DFT results

compound & symmetry & functional & result \\
\hline
BaZn2AlSn & I4mm & GGA-PBEsol & resistivity times mean free path, ρλ (in the basal plane) 17.31 10⁻¹⁶ Ω m²; resistivity times mean free path, ρλ (along c) 18.47 10⁻¹⁶ Ω m²; Poisson's ratio (Hill average) 0.294; longitudinal speed of sound in a polycrystal 3.839 km/s; transverse speed of sound in a polycrystal 2.074 km/s; elastic Debye temperature 241.3 K \\
CaTaN2 & R-3m & SG4 & resistivity times mean free path, ρλ (in the basal plane) 9.342 10⁻¹⁶ Ω m²; resistivity times mean free path, ρλ (along c) 19.38 10⁻¹⁶ Ω m² \\
ScMg2Sb & P4/mmm & GGA-PBEsol & resistivity times mean free path, ρλ (in the basal plane) 10.63 10⁻¹⁶ Ω m²; resistivity times mean free path, ρλ (along c) 11.79 10⁻¹⁶ Ω m² \\